{"formula": "amorphous ZnSnO3", "case": "Cl-on-O substitution (ClO), site average at EF = Ev, μ values from the Cl2 and O2 molecules", "xc": "HSE06 hybrid DFT", "remark": "this method failed its lab check; a learned potential made the glass; only 3 of 6 sites gave a value; the carrier often lies away from the defect", "formation energy (charge 0) [eV]": 2.83}
{"formula": "amorphous Nb2O5", "case": "Cu interstitial (Cu_{i}), site-averaged, EF at VBM, μ_Cu from fcc Cu", "xc": "r2SCAN meta-GGA", "remark": "the same calculation in HSE06 failed its lab check; a learned potential made the glass", "formation energy (charge +3) [eV]": -4.28, "formation energy (charge +2) [eV]": -3.62, "formation energy (charge +1) [eV]": -1.83, "formation energy (charge 0) [eV]": 1.25, "formation energy (charge -1) [eV]": 4.42}
{"formula": "amorphous HfO2", "case": "Gd-on-Hf substitution (GdHf), site average, EF = 0 at the VBM, chemical potentials from bulk hcp Gd and hcp Hf", "xc": "r2SCAN meta-GGA", "remark": "the same calculation in HSE06 failed its lab check; a learned potential made the glass", "formation energy (charge 0) [eV]": 2.64, "formation energy (charge -1) [eV]": 3.18}
{"formula": "amorphous Ta2O5", "case": "interstitial O (O_{i}), site mean, εF = ε_VBM, chemical potential taken from the total energy of the O2 molecule", "xc": "HSE06 hybrid DFT", "remark": "this method failed its lab check; a learned potential made the glass", "formation energy (charge +1) [eV]": -0.71, "formation energy (charge 0) [eV]": 1.14, "formation energy (charge -1) [eV]": 3.58, "formation energy (charge -2) [eV]": 5.19}
{"formula": "amorphous Al2HfO5", "case": "Ca-on-Al substitution (CaAl), EF = E_VBM, μ_Ca = E(fcc Ca), μ_Al = E(fcc Al), energies per atom, average over sites", "xc": "r2SCAN meta-GGA", "remark": "the same calculation in HSE06 failed its lab check; a learned potential made the glass", "formation energy (charge 0) [eV]": 3.21, "formation energy (charge -1) [eV]": 3.58}
{"formula": "amorphous Sc2O3", "case": "N-on-O substitution (NO), site average at EF = Ev, μ values from the N2 and O2 molecules", "xc": "r2SCAN meta-GGA", "remark": "the same calculation in HSE06 failed its lab check; a learned potential made the glass", "formation energy (charge +1) [eV]": 4.25, "formation energy (charge 0) [eV]": 5.58, "formation energy (charge -1) [eV]": 6.77}
{"formula": "amorphous SnO2", "case": "O vacancy, mean over sites, Fermi level at the valence band's top, against O2 molecules", "xc": "HSE06 hybrid DFT", "remark": "this method failed its lab check; a learned potential made the glass", "formation energy (charge +2) [eV]": -2.66, "formation energy (charge 0) [eV]": 2.57}
{"formula": "amorphous HfSiO4", "case": "interstitial C, mean over sites, Fermi level at the valence band's top, against graphite", "xc": "r2SCAN meta-GGA", "remark": "the same calculation in HSE06 failed its lab check; a learned potential made the glass", "formation energy (charge -3) [eV]": 14.30}
{"formula": "amorphous TiO2", "case": "Eu-on-Ti substitution (EuTi), mean over sites, Fermi level at the valence band's top, against distorted bcc Eu and ω-Ti", "xc": "r2SCAN meta-GGA", "remark": "the same calculation in HSE06 failed its lab check; a learned potential made the glass", "formation energy (charge 0) [eV]": 2.89, "formation energy (charge -1) [eV]": 3.32, "formation energy (charge -2) [eV]": 5.70}
{"formula": "amorphous Ga2O3", "case": "Mg interstitial (Mg_{i}), averaged over sites, EF − Ev = 0, μ(Mg) = E(hcp Mg) per atom", "xc": "r2SCAN meta-GGA", "remark": "the same calculation in HSE06 failed its lab check; a learned potential made the glass", "formation energy (charge +2) [eV]": -6.42, "formation energy (charge 0) [eV]": -0.82}
{"formula": "amorphous AlN", "case": "interstitial Cu, mean over sites, Fermi level at the valence band's top, against fcc Cu", "xc": "r2SCAN meta-GGA", "remark": "the same calculation in HSE06 failed its lab check in oxides; a learned potential made the glass", "formation energy (charge +2) [eV]": 0.97, "formation energy (charge +1) [eV]": 0.95, "formation energy (charge 0) [eV]": 3.22, "formation energy (charge -1) [eV]": 5.38}
{"formula": "amorphous Al2O3", "case": "N-on-O substitution (NO), site average at EF = Ev, μ values from the N2 and O2 molecules", "xc": "HSE06 hybrid DFT", "remark": "this method failed its lab check; a learned potential made the glass", "formation energy (charge +1) [eV]": 3.81, "formation energy (charge 0) [eV]": 5.35, "formation energy (charge -1) [eV]": 7.74}
{"formula": "amorphous InGaZnO4", "case": "Zr-on-In substitution (ZrIn), mean over sites, Fermi level at the valence band's top, against ω-Zr and tetragonal In", "xc": "r2SCAN meta-GGA", "remark": "the same calculation in HSE06 failed its lab check; a learned potential made the glass", "formation energy (charge +1) [eV]": -6.70}